[MACE-MPA-0+D3(BJ) (machine-learned potential)] CuNO3 in R-3c: cell volume (hexagonal axes, 30 atoms) = 310.5 Å³, volume per atom = 10.35 Å³
[r²SCAN] InLaSrO4 in Pnma: volume of the conventional unit cell (28 atoms) = 415.0 Å³
[GGA-PBEsol] InGaAlN3 in Cm: unit-cell volume (Z = 4) = 296.3 Å³
[GFN1-xTB (tight binding)] GeSi5 in Imm2: conventional cell volume (12 atoms) = 268.5 Å³
[PET-OMat-S (machine-learned potential)] RhYSb in F-43m: conventional cell volume = 280.2 Å³, number of formula units Z = 4, volume per atom = 23.35 Å³
[r²SCAN] CsCl-type TlMg: cell volume V (2 atoms) = 47.72 Å³, volume per atom = 23.86 Å³
[MACE-MPA-0 (machine-learned potential)] AlScMgO4 in R3m: unit cell volume (hexagonal axes, Z = 3) = 232.6 Å³
[GGA-PBEsol] AuAsO4 in I-4: cell volume (12 atoms) = 164.1 Å³
[GGA-PBE] RuIrNi2Al4 in R-3m: unit cell volume (hexagonal axes) = 311.4 Å³, number of formula units Z = 3
[PET-OMat-S (machine-learned potential)] Ni2Co2Fe3Mn3 in P4mm: conventional cell volume = 109.7 Å³, number of formula units Z = 1
[r2SCAN+rVV10] Sc3Li3Te2O12 in R3: cell volume V (hexagonal axes, 60 atoms) = 678.6 Å³
[r2SCAN+U] Bi2YSbO6 in P2/c: unit cell volume (Z = 2) = 340.6 Å³, volume per atom = 17.03 Å³
[r2SCAN+U] Y3FeO6 in Cmc21: conventional cell volume (Z = 4) = 532.8 Å³, volume per atom = 13.32 Å³
[PBE+U] V2NiPtO6 in Pbam: cell volume V = 219.8 Å³, number of formula units Z = 2, volume per atom = 10.99 Å³
[r²SCAN] HfTi3N5 in C2/m: unit-cell volume = 366.5 Å³, number of formula units Z = 4
[r2SCAN+U] CoHf2O5 in Cmc21: volume of the unit cell = 1830 Å³, number of atoms in the cell = 160